Computed values

crystal; functional; remark; electron barrier [eV]; hole barrier [eV]
NbGe2 on SiGe(110); r²SCAN with HSE06 band edges; -; 0.657; 0.377
I4/m Nb5Se4(100) on Cmcm Al2TiO5(010), fit 3; r²SCAN+rVV10 with HSE06 band edges; this method failed a lab check: a barrier's change between two metals on one substrate; 0.473; 4.25
MoIr3 on GaN(000-1); r²SCAN with HSE06 band edges; this method failed its lab check; 2.56; 0.59
a-Al0.7Y0.3O1.5/ML MoTe2 interface; r²SCAN with hybrid band edges; "a learned potential made the glass; this method failed its lab check"; 2.07; 3.133
a-Be0.9Ti0.1O1.1/ML WSe2 interface; r²SCAN with hybrid band edges; "a learned potential made the glass; this method failed its lab check"; 1.904; 3.011
monolayer ZrS2 on VTe2; r²SCAN+rVV10 with HSE06 band edges; this method failed a lab check: a barrier's change between two contacts, against spectra; 0.281; 1.71
Nb2C(100) on a Na3As(10-10) substrate; r²SCAN+rVV10 with HSE06 band edges; this method failed a lab check: a barrier's change between two metals on one substrate; -0.937; 1.65
K in contact with GaN(000-1); r²SCAN with HSE06 band edges; this method failed its lab check; 3.13; 0.02